r²SCAN predicts that Li2SrZn2Si2 (R-3m) has an a* − b* of 0.8.